MACE-MPA-0 (machine-learned potential) predicts that CsPrCdSe3 in Cmcm (-3% biaxial strain parallel to (001), zero out-of-plane strain) has a strain energy per atom of 9.989 meV atom⁻¹ and an average of the two in-plane principal stresses (tension taken as positive) of -1.636 GPa. r²SCAN gives Ni3Ir2Ga3 in Cmmm an enthalpy of formation of -0.36 eV atom⁻¹. r²SCAN gives KCuHfSe2S in Cmcm (evaluated at temperature T = 300 K) a lattice thermal conductivity of 2.3 W/(m K), an isotopically pure lattice thermal conductivity of 2.3 W/(m K), a lattice contribution to the thermal conductivity with 100 nm grains of 1.8 W/(m K), a lattice heat diffusivity of 1.3 mm²/s, a volumetric heat capacity at constant volume of 1.72 MJ/(m³ K) and a heat-capacity-weighted mean anharmonic linewidth relative to frequency (%) of 3.6. r²SCAN predicts that ordered Hf0.25Zr0.75O2 in P1 has a theoretical direct-gap volume deformation potential a_V of -1.19 eV and a K of 209 GPa. rVV10 gives C16H24Cl2N2O4 in P-1 (-2% (001) biaxial strain) a strain energy per atom of 0.669 meV atom⁻¹ and an average of the two in-plane principal stresses (tension taken as positive) of -0.673 GPa. r²SCAN predicts that the Mössbauer signal from 193Ir nuclei in BaIr2Zn3 in Cmcm has an isomeric shift of iridium referred to Ir metal of -0.01 mm/s. r²SCAN predicts that LaAu3 in Fm-3m has a reflectance (λ = 450 nm) of 50 %, a reflectance (λ = 550 nm) of 70 %, a reflectance (λ = 633 nm) of 75 % and a reflectance (λ = 650 nm) of 75 %. r²SCAN gives Hf3Zr7Ga3Sb3 in P-62m a magnitude of the Ga quadrupole coupling constant of 26.2 MHz, a position of the highest-frequency peak in the gallium NQR spectrum of 14.6 MHz, an electric field gradient V_zz at Sb of -10.2 ×10²¹ V/m², an asymmetry parameter η of the Sb EFG tensor of 0.73, a magnitude of the Sb quadrupole coupling constant of 134 MHz and a position of the highest-frequency peak in the antimony NQR spectrum of 37.0 MHz. r²SCAN with HSE06 band edges predicts that Bi vacancy in ZrCoBi in F-43m (in the growth that favours it most) has a defect formation energy of the +1 charge state for E_F at the valence band edge of 3.91 eV. r²SCAN predicts that CdSn3Se4 in P4/mmm (sheared by +3% between the [100] and [001] axes) has an electronic density of states near the Fermi level (within about 0.2 eV) of 0.075 states/eV per atom, a strain energy per atom of 1.312 meV atom⁻¹ and a τ_shear of 0.533 GPa. GGA-PBEsol gives the neutral point defect V_Te in BeGaAlTe4 in I-4 (vs. pure elements, 35 atoms/cell) an E_f of 2.27 eV. GFN1-xTB (tight binding) gives MoPd7 in I4/mmm (-1.5% biaxial strain in the (100) plane) a strain energy per atom of 3.389 meV atom⁻¹ and an average of the two in-plane principal stresses (tension taken as positive) of -2.518 GPa. r²SCAN gives La12MgSi5 in Immm a V/N of 31.2 A^3/atom. r²SCAN predicts that MgGaF5 in C2221 has an enthalpy of formation of -3.29 eV atom⁻¹. r²SCAN gives Y2MgRh2 in C2/c an electric field gradient V_zz at Rh of -12.6 ×10²¹ V/m² and an asymmetry parameter η of the Rh EFG tensor of 0.26. r²SCAN predicts that Mg6Cd2Ga in P-62m has a bare conduction-electron plasma energy E_p of 5.48 eV, a lowest of the three principal unscreened plasma energies of 4.99 eV, a lowest plasmon energy of 10.82 eV, a −Re(ε)/Im(ε) at a wavelength of 633 nm of 1.2, a total solar absorptance of an opaque surface of 20 % and a T_vis of a 10 nm film of 14 %. r²SCAN gives Sr2(SO3)(SO4) in Cm (evaluated at temperature T = 300 K) a volumetric heat capacity at constant volume of 1.93 MJ/(m³ K). rVV10 gives a 2D slab of TaPt2S2Se4 in Cm (2 layers thick) (remark: doubtful) an electron work function of 5.08 eV. r²SCAN predicts that YHfN2 in R-3m has an electric field gradient V_zz at Y of -3.41 ×10²¹ V/m², an asymmetry parameter η of the Y EFG tensor of 0.00, an electric field gradient V_zz at Hf of 3.50 ×10²¹ V/m², an asymmetry parameter η of the Hf EFG tensor of 0.00, a magnitude of the Hf quadrupole coupling constant of 285 MHz and a position of the highest-frequency peak in the hafnium NQR spectrum of 61.1 MHz. HSE predicts that Mn3PdC in Pm-3m (remark: not the ground state) has a lowest optical phonon frequency at Γ (imaginary shown as negative) of 118.6 cm-1. r²SCAN+U and HSE06 predicts that BaLuFe4O7 in P21 (remark: signs depend on the cell's orientation) has a piezoelectric strain tensor component d34 of 15.6 pC/N and a piezoelectric strain tensor component d36 of 9.9 pC/N. r²SCAN gives In5GaP5As in P3m1 (+2% (11-20) biaxial strain) a lowest optical phonon frequency at Γ (imaginary shown as negative) of 33.96 cm-1. r²SCAN gives ScHfNb2C4 in R3m an average imaginary part of the interband relative permittivity (800–2500 nm) of 22. r²SCAN predicts that Mg3In in R-3m has an average imaginary part of the interband relative permittivity (800–2500 nm) of 68.